Simulation summary

Q: What does r2SCAN give for orthorhombic Sc6Mg5Sb in Cmmm?
A: The net magnetic moment is 0.00 μB per atom.

Task: estimate the r2SCAN+rVV10 result for Fm-3m ThN(111) on F-43m SiGe(110) (remark: this method failed a lab check: work of separation).
Answer: work of separation 2.95 J/m²

Task: estimate the r2SCAN + spin-orbit coupling result for hole-type charge carriers in monoclinic SrTe2F10 in C2/c.
Answer: Seebeck coefficient at 900 K (doping 1e+18 per cm³) 824 μV/K, Seebeck coefficient at 900 K (doping 1e+19 per cm³) 625 μV/K, Seebeck coefficient at 900 K (doping 1e+20 per cm³) 427 μV/K and Seebeck coefficient at 900 K (doping 1e+21 per cm³) 228 μV/K

Task: estimate the r2SCAN result for VNi12Cu3 in P4/mmm.
Answer: states at the Fermi level per eV per atom of its element (V 3d) 0.92, states at the Fermi level per eV per atom of its element (Ni 3d) 0.84 and states at the Fermi level per eV per atom of its element (Cu 3d) 0.29

Q: What does r2SCAN give for BaCaMg2In4 in R-3m?
A: The electrons per atom (filled shells, Ba 5p) is 6.0, the band centre from the Fermi level (filled shells, Ba 5p) is -14.19 eV, the electrons per atom (filled shells, In 5s) is 1.5, the band centre from the Fermi level (filled shells, In 5s) is -5.31 eV, the electrons per atom (filled shells, In 5p) is 2.7 and the band centre from the Fermi level (filled shells, In 5p) is -2.09 eV.

Q: What does r2SCAN give for hexagonal Ca(OH)Cl in P6_3mc?
A: The shear modulus is 22.0 GPa, the Young's modulus is 56.9 GPa, the Poisson ratio is 0.29, the density is 2.42 g/cm³, the hydrostatic bulk modulus is 44.6 GPa and the universal anisotropy index is 0.19.

Task: estimate the r2SCAN, against HSE06's band edges result for a chlorine interstitial defect (Cl_i) in orthorhombic perovskite PbZrO3 in Pbam.
Answer: defect's donor level, below the conduction-band bottom 2.59 eV, defect's acceptor level, above the valence-band top 1.27 eV and defect's deepest level, from the nearer band edge 1.27 eV

Q: What does r2SCAN with HSE06's opening give for the amorphous-SiO2/mostly crystalline HfO2 interface with an oxide layer of Ac and Lu in a 75:25 ratio (remark: a learned potential made the glass)?
A: The calculated slab gap is 4.730 eV.

Task: estimate the PBEsol result for trigonal Sc4ZrTiO2 in P-3m1 (2/2 SL).
Answer: density of states within about 0.4 eV of the Fermi level 0.911 states/eV per atom

Task: estimate the SCAN result for cubic ScRh3C in Pm-3m.
Answer: density 9.11 g/cm³ and states at Fermi level 0.10 per eV per atom

Q: What does r2SCAN give for monoclinic MgBe2Se3 in Cc?
A: The Frohlich coupling (hole) is 0.96 and the Frohlich coupling (electron) is 0.63.

Q: What does r2SCAN+rVV10 give for amorphous Si-Al-Ca-O (cation ratio Si:Al:Ca = 56:38:6) (remark: a learned potential made the glass; this method failed its lab check; its conductivities tend to be low)?
A: The Allen-Feldman thermal conductivity (100 K) is 0.434 W/(m K), the Allen-Feldman thermal conductivity (150 K) is 0.619 W/(m K), the Allen-Feldman thermal conductivity (200 K) is 0.749 W/(m K), the Allen-Feldman thermal conductivity (250 K) is 0.844 W/(m K), the Allen-Feldman thermal conductivity (400 K) is 1.01 W/(m K) and the Allen-Feldman thermal conductivity (500 K) is 1.07 W/(m K).